First-principles data

With r2SCAN+rVV10, we obtain for Mn₂ZrTe₄ (manganese zirconium telluride) [C2/m, no. 12] a zz component of the Mn electric-field-gradient tensor in its principal axis system of -1.60 ×10²¹ V/m², an asymmetry parameter of the electric field gradient at Mn of 0.54, a magnitude of C_Q(Mn) of 12.8 MHz, a highest pure quadrupole resonance frequency of manganese of 3.65 MHz, a zz component of the Zr electric-field-gradient tensor in its principal axis system of 3.29 ×10²¹ V/m² and an asymmetry parameter of the electric field gradient at Zr of 0.40.
With r²SCAN, we obtain for TiRh₅As (titanium rhodium arsenide) [P4/mmm, no. 123] a zz component of the Ti electric-field-gradient tensor in its principal axis system of -1.02 ×10²¹ V/m², an asymmetry parameter of the electric field gradient at Ti of 0.00, a magnitude of C_Q(Ti) of 6.09 MHz, a highest pure quadrupole resonance frequency of titanium of 1.30 MHz, a zz component of the As electric-field-gradient tensor in its principal axis system of 4.62 ×10²¹ V/m² and an asymmetry parameter of the electric field gradient at As of 0.00.